Simulation summary

The (10-1) surface of La2NiScO6 (space group P21/c) (ending in O over O and O, from the bulk band edges) was studied in HSE, where its VBM depth below vacuum equals 6.37 eV. Within r²SCAN, the (111) AgF6Pd surface (space group P-1, #2) (terminated by 0.5 F (out of AgPdF2), with half a plane of F, half a plane of AgPdF2, half a plane of F, 2 F, AgPdF1.5 (out of AgPdF2) and 2 F beneath, from the bulk band edges) is found to have a VBM depth below vacuum of 8.98 eV. the (100) In2S7Sn3 surface (space group P2_1/m, #11) (S-terminated, with SnS beneath, from the bulk band edges) was studied in r²SCAN, where its VBM depth below vacuum equals 5.65 eV. the (100) In3O8P2 surface (space group I-43d, #220) (terminated by half a plane of O, with P, 2 O, 3 In, 2 O, P, 4 O and P beneath, from the bulk band edges) was studied in HSE, where its VBM depth below vacuum equals 7.67 eV. The (011) face of lithium yttrium double tungstate (LiYW2O8) (space group P2/c, #13) (O-terminated, with half a plane of Li2O2 and W beneath, from the bulk band edges) was studied in r²SCAN, where its VBM depth below vacuum equals 7.99 eV. The (001) face of cobaltous hydroxide (Co(OH)2) (space group C2/m, #12) (H-terminated, with O beneath, from the bulk band edges) was studied in HSE, where its VBM depth below vacuum equals 3.92 eV. the (010) AuCsSe2Zn surface (space group Cmme, #67) was studied in r²SCAN, where its VBM depth below vacuum equals 2.66 eV. An ultrathin sheet of Ga3InSe4 (space group P2/m, #10) (2 layers) was studied in HSE06+D3, where its VBM depth below vacuum equals 6.04 eV. Within HSE, the (20-1) surface of Tb3Si2S8I (space group C2/c) (ending in S over S and S, from the bulk band edges) (remark: 4f levels left out) is found to have a VBM depth below vacuum of 7.24 eV. Within HSE, the (110) CuRhS4Si surface (space group Imma, #74) (terminated by half a plane of Cu, with 2 S beneath, from the bulk band edges) is found to have a VBM depth below vacuum of 6.06 eV. Within r²SCAN+rVV10, the (100) RhSbSe surface (space group P2_13, #198) is found to have a VBM depth below vacuum of 5.06 eV. the (0001) tetradymite-type Bi2SeTe2 surface (space group R-3m, #166) was studied in r²SCAN+rVV10, where its VBM depth below vacuum equals 5.43 eV. Within r²SCAN, the (110) face of rhodium orthovanadate (RhVO4) (space group Cmcm, #63) (V-terminated, with O beneath, from the bulk band edges) is found to have a VBM depth below vacuum of 7.68 eV. Within r²SCAN+rVV10, the (101) surface of AgGaTeSe (space group I212121) (ending in Ag over Se, from the bulk band edges) is found to have a VBM depth below vacuum of 5.33 eV. A sheet of TiSn2S6 (space group P-31m) (2 layers) was studied in HSE06+D3, where its VBM depth below vacuum equals 7.40 eV. Within rev-vdW-DF2, an ultrathin sheet of scandium sesquiselenide (Sc2Se3) (two layers, turned 180°, Se over a deeper Se) is found to have a VBM depth below vacuum of 6.37 eV.